DFT results

Q: What does r2SCAN meta-GGA give for Cu2CdGeTe2S2 (C2, no. 5) (at 300 kelvin)?
A: The 50% thermal conductivity accumulation frequency is 28 cm^-1 and the 90% thermal conductivity accumulation frequency is 57 cm^-1.

Q: What does r²SCAN+rVV10 give for RbLaSe4 (P4/nbm, no. 125) (at 300 kelvin)?
A: The 50% thermal conductivity accumulation frequency is 39 cm^-1 and the 90% thermal conductivity accumulation frequency is 88 cm^-1.

Q: What does r2SCAN meta-GGA give for delafossite AgInO2 (R-3m, no. 166) (at 300 kelvin)?
A: The 50% thermal conductivity accumulation frequency is 80 cm^-1 and the 90% thermal conductivity accumulation frequency is 177 cm^-1.

Task: estimate the r2SCAN meta-GGA result for Y3AuO6 (P-1, no. 2) (at 600 kelvin).
Answer: 50% thermal conductivity accumulation frequency 56 cm^-1 and 90% thermal conductivity accumulation frequency 203 cm^-1

Task: estimate the r2SCAN meta-GGA result for YbCuW2O8 (P2/c, no. 13) (at 600 kelvin).
Answer: 50% thermal conductivity accumulation frequency 50 cm^-1 and 90% thermal conductivity accumulation frequency 290 cm^-1

Q: What does r2SCAN meta-GGA give for Ba2Hf7O16 (R-3, no. 148) (at 600 kelvin)?
A: The 50% thermal conductivity accumulation frequency is 63 cm^-1 and the 90% thermal conductivity accumulation frequency is 172 cm^-1.

Q: What does r2SCAN meta-GGA give for CdGeAsP (I212121, no. 24) (at 300 kelvin)?
A: The 50% thermal conductivity accumulation frequency is 32 cm^-1 and the 90% thermal conductivity accumulation frequency is 81 cm^-1.

Task: estimate the r2SCAN meta-GGA result for La2SiO5 (C2/c, no. 15) (at 300 kelvin).
Answer: 50% thermal conductivity accumulation frequency 48 cm^-1 and 90% thermal conductivity accumulation frequency 215 cm^-1

Task: estimate the r2SCAN meta-GGA result for B11 TiAu (at 300 kelvin).
Answer: 50% thermal conductivity accumulation frequency 56 cm^-1 and 90% thermal conductivity accumulation frequency 114 cm^-1

Task: estimate the r²SCAN+U result for NiGaAlO4 (Imma, no. 74) (at 300 kelvin).
Answer: 50% thermal conductivity accumulation frequency 88 cm^-1 and 90% thermal conductivity accumulation frequency 224 cm^-1

Task: estimate the r²SCAN+rVV10 result for Ba2Cd2O2TeSe (P3m1, no. 156) (at 300 kelvin).
Answer: 50% thermal conductivity accumulation frequency 39 cm^-1 and 90% thermal conductivity accumulation frequency 108 cm^-1

Q: What does r2SCAN meta-GGA give for La6MnSn2S14 (P3, no. 143) (at 300 kelvin)?
A: The 50% thermal conductivity accumulation frequency is 33 cm^-1 and the 90% thermal conductivity accumulation frequency is 62 cm^-1.

Q: What does r2SCAN meta-GGA give for CaPtGeO6 (P-31c, no. 163) (at 600 kelvin)?
A: The 50% thermal conductivity accumulation frequency is 81 cm^-1 and the 90% thermal conductivity accumulation frequency is 147 cm^-1.

Q: What does r2SCAN meta-GGA give for beta-TaON (at 300 kelvin)?
A: The 50% thermal conductivity accumulation frequency is 88 cm^-1 and the 90% thermal conductivity accumulation frequency is 230 cm^-1.

Q: What does r2SCAN meta-GGA give for YCuZnP2 (P3m1, no. 156) (at 600 kelvin)?
A: The 50% thermal conductivity accumulation frequency is 62 cm^-1 and the 90% thermal conductivity accumulation frequency is 120 cm^-1.

Q: What does r²SCAN+U give for Mn3Cr3O8 (C2/m, no. 12) (at 300 kelvin)?
A: The 50% thermal conductivity accumulation frequency is 80 cm^-1 and the 90% thermal conductivity accumulation frequency is 224 cm^-1.

Q: What does r2SCAN meta-GGA give for Ir5Sn7 (I4mm, no. 107) (at 600 kelvin)?
A: The 50% thermal conductivity accumulation frequency is 39 cm^-1 and the 90% thermal conductivity accumulation frequency is 99 cm^-1.

Q: What does r²SCAN+rVV10 give for ZrSnO3 (R-3, no. 148) (at 300 kelvin)?
A: The 50% thermal conductivity accumulation frequency is 39 cm^-1 and the 90% thermal conductivity accumulation frequency is 99 cm^-1.

Task: estimate the r²SCAN+rVV10 result for Mg2In2Se4S (P-3m1, no. 164) (at 300 kelvin).
Answer: 50% thermal conductivity accumulation frequency 46 cm^-1 and 90% thermal conductivity accumulation frequency 79 cm^-1

Q: What does r²SCAN+rVV10 give for Ba2SeS (Pmmn, no. 59) (at 300 kelvin)?
A: The 50% thermal conductivity accumulation frequency is 43 cm^-1 and the 90% thermal conductivity accumulation frequency is 89 cm^-1.

Task: estimate the r²SCAN+rVV10 result for CaAl4Te7 (Pmn21) (at 600 K).
Answer: 50% thermal conductivity accumulation frequency 25 cm^-1 and 90% thermal conductivity accumulation frequency 83 cm^-1

Task: estimate the r²SCAN+rVV10 result for RbCaSb (P4/nmm, no. 129) (at 300 kelvin).
Answer: 50% thermal conductivity accumulation frequency 36 cm^-1 and 90% thermal conductivity accumulation frequency 177 cm^-1

Task: estimate the r2SCAN meta-GGA result for Cu2BeSiSe4 (I-42m, no. 121) (at 600 kelvin).
Answer: 50% thermal conductivity accumulation frequency 41 cm^-1 and 90% thermal conductivity accumulation frequency 104 cm^-1

Q: What does r2SCAN meta-GGA give for AgCu4(AsO4)3 (C2/c, no. 15) (at 300 kelvin)?
A: The 50% thermal conductivity accumulation frequency is 40 cm^-1 and the 90% thermal conductivity accumulation frequency is 218 cm^-1.

Q: What does r2SCAN meta-GGA give for La2O2Te (P63/mmc, no. 194) (at 600 kelvin)?
A: The 50% thermal conductivity accumulation frequency is 59 cm^-1 and the 90% thermal conductivity accumulation frequency is 110 cm^-1.

Task: estimate the r²SCAN+rVV10 result for CsSnSe3 (P-1, no. 2) (at 300 kelvin).
Answer: 50% thermal conductivity accumulation frequency 21 cm^-1 and 90% thermal conductivity accumulation frequency 99 cm^-1

Q: What does r2SCAN meta-GGA give for La2CrO2Se2 (P-1, no. 2) (at 600 kelvin)?
A: The 50% thermal conductivity accumulation frequency is 55 cm^-1 and the 90% thermal conductivity accumulation frequency is 356 cm^-1.

Task: estimate the r²SCAN+rVV10 result for Ba2BiInSe5 (Cmc21, no. 36) (at 300 kelvin).
Answer: 50% thermal conductivity accumulation frequency 31 cm^-1 and 90% thermal conductivity accumulation frequency 83 cm^-1

Task: estimate the r2SCAN meta-GGA result for ZnGaAsS (R3m, no. 160) (at 600 kelvin).
Answer: 50% thermal conductivity accumulation frequency 51 cm^-1 and 90% thermal conductivity accumulation frequency 105 cm^-1

Task: estimate the r2SCAN meta-GGA result for Mg2SnSiP4 (I-4, no. 82) (at 300 kelvin).
Answer: 50% thermal conductivity accumulation frequency 51 cm^-1 and 90% thermal conductivity accumulation frequency 150 cm^-1

Q: What does r2SCAN meta-GGA give for chalcopyrite AgAlS2 (at 300 kelvin)?
A: The 50% thermal conductivity accumulation frequency is 35 cm^-1 and the 90% thermal conductivity accumulation frequency is 316 cm^-1.

Q: What does r²SCAN+rVV10 give for SrCaSn2Te4 (P2/m, no. 10) (at 300 kelvin)?
A: The 50% thermal conductivity accumulation frequency is 34 cm^-1 and the 90% thermal conductivity accumulation frequency is 88 cm^-1.